{"formula": "Zn2Ga2O5", "sg": "R3m", "xc": "r²SCAN", "remark": "without LO-TO splitting", "highest zone-center phonon frequency [cm⁻¹]": 685}